DFT results

With r2SCAN + spin-orbit coupling, we obtain for hole carriers in ordered Hf₀.₅Zr₀.₅O₂ (I4₁/a) a Seebeck coefficient at 900 K (doping 1e+18 per cm³) of 905 μV/K, a Seebeck coefficient at 900 K (doping 1e+19 per cm³) of 706 μV/K, a Seebeck coefficient at 900 K (doping 1e+20 per cm³) of 508 μV/K and a Seebeck coefficient at 900 K (doping 1e+21 per cm³) of 311 μV/K.

Calculations on hole carriers in K₂Ag₄S₃ (C2/m) with r2SCAN + spin-orbit coupling (remark: The undoped crystal's own electrons and holes change the coefficient by 10 μV/K or more up to 10¹⁹ per cm³ at 600 K and up to 10¹⁹ at 900 K, and the second set's often at heavier doping and lower temperature too. Those values hang on the gap, and on giving electrons and holes the same relaxation time. r2SCAN usually makes a gap too narrow. HSE06 gives these bands a gap of 0.88 eV) yield a Seebeck coefficient at 900 K (doping 1e+18 per cm³) of 32 μV/K, a Seebeck coefficient at 900 K (doping 1e+19 per cm³) of 212 μV/K, a Seebeck coefficient at 900 K (doping 1e+20 per cm³) of 226 μV/K and a Seebeck coefficient at 900 K (doping 1e+21 per cm³) of 79 μV/K.

Calculations on electrons in La5O2NS4 (C2/m) with r2SCAN + spin-orbit coupling yield a Seebeck coefficient at 900 K (doping 1e+18 per cm³) of -684 μV/K, a Seebeck coefficient at 900 K (doping 1e+19 per cm³) of -486 μV/K, a Seebeck coefficient at 900 K (doping 1e+20 per cm³) of -290 μV/K and a Seebeck coefficient at 900 K (doping 1e+21 per cm³) of -106 μV/K.

Calculations on conduction-band electrons in cubic perovskite lead titanium oxide with r2SCAN + spin-orbit coupling yield a Seebeck coefficient at 900 K (doping 1e+18 per cm³) of -783 μV/K, a Seebeck coefficient at 900 K (doping 1e+19 per cm³) of -585 μV/K, a Seebeck coefficient at 900 K (doping 1e+20 per cm³) of -386 μV/K and a Seebeck coefficient at 900 K (doping 1e+21 per cm³) of -190 μV/K.

Calculations on conduction-band electrons in M'-yttrium orthotantalate with HSE06 + spin-orbit coupling yield a Seebeck coefficient at 900 K (doping 1e+18 per cm³) of -769 μV/K, a Seebeck coefficient at 900 K (doping 1e+19 per cm³) of -571 μV/K, a Seebeck coefficient at 900 K (doping 1e+20 per cm³) of -374 μV/K and a Seebeck coefficient at 900 K (doping 1e+21 per cm³) of -184 μV/K.

With r2SCAN + spin-orbit coupling, we obtain for conduction-band electrons in Ca₂Mg(PO₄)₂·2H₂O (P1̄) a Seebeck coefficient at 900 K (doping 1e+18 per cm³) of -545 μV/K, a Seebeck coefficient at 900 K (doping 1e+19 per cm³) of -348 μV/K and a Seebeck coefficient at 900 K (doping 1e+20 per cm³) of -165 μV/K.

Calculations on hole carriers in ordered CaSe₀.₅S₀.₅ (P4/nmm) with r2SCAN + spin-orbit coupling yield a Seebeck coefficient at 900 K (doping 1e+18 per cm³) of 640 μV/K, a Seebeck coefficient at 900 K (doping 1e+19 per cm³) of 442 μV/K, a Seebeck coefficient at 900 K (doping 1e+20 per cm³) of 252 μV/K and a Seebeck coefficient at 900 K (doping 1e+21 per cm³) of 102 μV/K.

With HSE06 + spin-orbit coupling, we obtain for holes in Y(NH3)(BH4)3 (Cmc21) a Seebeck coefficient at 900 K (doping 1e+18 per cm³) of 800 μV/K, a Seebeck coefficient at 900 K (doping 1e+19 per cm³) of 601 μV/K, a Seebeck coefficient at 900 K (doping 1e+20 per cm³) of 404 μV/K and a Seebeck coefficient at 900 K (doping 1e+21 per cm³) of 211 μV/K.

With HSE06 + spin-orbit coupling, we obtain for conduction-band electrons in yttrium trichloride (C2/m) a Seebeck coefficient at 900 K (doping 1e+18 per cm³) of -771 μV/K, a Seebeck coefficient at 900 K (doping 1e+19 per cm³) of -572 μV/K, a Seebeck coefficient at 900 K (doping 1e+20 per cm³) of -375 μV/K and a Seebeck coefficient at 900 K (doping 1e+21 per cm³) of -182 μV/K.

Calculations on conduction-band electrons in Ba₃SrNb₂O₉ (P6₃/mmc) with r2SCAN + spin-orbit coupling yield a Seebeck coefficient at 900 K (doping 1e+18 per cm³) of -790 μV/K, a Seebeck coefficient at 900 K (doping 1e+19 per cm³) of -592 μV/K, a Seebeck coefficient at 900 K (doping 1e+20 per cm³) of -393 μV/K and a Seebeck coefficient at 900 K (doping 1e+21 per cm³) of -197 μV/K.

Calculations on conduction-band electrons in ordered Ba₀.₅Sr₁.₅CaMoO₆ (R3m) with r2SCAN + spin-orbit coupling yield a Seebeck coefficient at 900 K (doping 1e+18 per cm³) of -756 μV/K, a Seebeck coefficient at 900 K (doping 1e+19 per cm³) of -557 μV/K, a Seebeck coefficient at 900 K (doping 1e+20 per cm³) of -360 μV/K and a Seebeck coefficient at 900 K (doping 1e+21 per cm³) of -167 μV/K.

Calculations on hole carriers in AgIrS₂ (P2₁/m) with r2SCAN + spin-orbit coupling (remark: The undoped crystal's own electrons and holes change the coefficient by 10 μV/K or more up to 10¹⁸ per cm³ at 900 K, and the second set's often at heavier doping and lower temperature too. Those values hang on the gap, and on giving electrons and holes the same relaxation time. r2SCAN usually makes a gap too narrow. HSE06 gives these bands a gap of 1.82 eV) yield a Seebeck coefficient at 900 K (doping 1e+18 per cm³) of 342 μV/K, a Seebeck coefficient at 900 K (doping 1e+19 per cm³) of 557 μV/K, a Seebeck coefficient at 900 K (doping 1e+20 per cm³) of 367 μV/K and a Seebeck coefficient at 900 K (doping 1e+21 per cm³) of 180 μV/K.